C13H19NO4S in P21 was studied in r2SCAN+rVV10, where its mean Bader charge on carbon atoms equals 0.20 e, its mean Bader charge on hydrogen atoms equals 0.04 e, its mean Bader charge on oxygen atoms equals -1.26 e, its mean Bader charge on nitrogen atoms equals -1.33 e and its mean Bader charge on sulfur atoms equals 3.05 e.
Within DFT-r2SCAN, Ba2La2ZnW2O12 in R-3 is found to have an average on-site force constant of Ba of 106 N/m, an average on-site force constant of La of 163 N/m, an average on-site force constant of Zn of 125 N/m, an average on-site force constant of W of 661 N/m and an average on-site force constant of O of 196 N/m.
Within DFT-r2SCAN, Hf6RhZn5 in Immm is found to have a DOS at the Fermi level of 0.48 per eV per atom.
Within PET-MAD-S 1.6 (machine-learned potential), Al2SSe2 in Cc (biaxially strained by -1% in the (010) plane) is found to have an average volume per atom of 24.0 Å³ per atom.
Cs2Ag2CaBr6 in C2/m was studied in r2SCAN+rVV10 shifted to the HSE06 gap, where its long-wavelength index of refraction equals 1.80, its ε_∞ equals 3.25, its real refractive index (589 nm) equals 1.84, its long-wavelength refractive-index anisotropy equals 0.068, its birefringence at 589 nm equals 0.076 and its Abbe's number equals 27.
Within DFT-r2SCAN, LiGe2N3 in Cmc2_1 (T/K = 600) is found to have a lattice contribution to the thermal conductivity of 23 W/(m·K), a lattice thermal conductivity without isotope scattering of 24 W/(m·K), a phonon thermal conductivity for a grain size of 100 nm of 13 W/(m·K), a thermal diffusivity due to phonons of 6.9 mm²/s, a volumetric heat capacity at constant volume of 3.33 MJ/(m³ K) and an anharmonic phonon line width in % of frequency (heat-capacity-weighted average) of 1.3.
SrMnIrAs2 in F222 (uniaxial strain ∥ [001]: -1.6%) was studied in optPBE-vdW, where its average volume per atom equals 20.3 Å³ per atom.
A Bi_Te center (3-fold site) in BaYAgTe3 in Cmcm (1/18 substitution) was studied in TM (remark: doubtful: it includes the strain energy of another functional's geometry), where its substitution energy equals 2.15 eV.
Within DFT-r2SCAN, Ba2Ir2Ge2B in C2/m is found to have a per-atom electron population of the occupied Ba(5p) states of 6.0, a centre of gravity of the occupied Ba 5p states with respect to the Fermi energy of -13.77 eV, a per-atom electron population of the occupied Ir(5d) states of 8.0, a centre of gravity of the occupied Ir 5d states with respect to the Fermi energy of -3.37 eV, a per-atom electron population of the occupied Ge(4s) states of 1.6 and a centre of gravity of the occupied Ge 4s states with respect to the Fermi energy of -8.73 eV.
RbSnIO6 in P6322 was studied in DFT-r2SCAN, where its ε_∞ equals 2.83, its ε_0 − ε_∞ equals 3.64, its index of refraction (n) equals 1.68, its birefringence equals 0.222, its R (below E_g) equals 0.065 and its high-frequency polarizability α_∞ equals 14.0 Å³ per formula unit.
Within r2SCAN with HSE06 band edges, Zr on La's site in La2Si2O7 in C2/m (in the growth that favours it most) (remark: further charges may be stable) is found to have an E_form at the VBM (q = +1) of -3.58 eV and an E_form at the VBM (q = 0) of 1.63 eV.
Mg2VSb3 in Cmc21 (on the lattice of Mg2PSb3) was studied in DFT-r2SCAN, where its DOS within ~0.4 eV of E_F equals 0.621 states/eV per atom, its spin polarization P close to the Fermi level equals 6.57 % and its highest spin magnetic moment among all atomic sites equals 2.361 Bohr magnetons.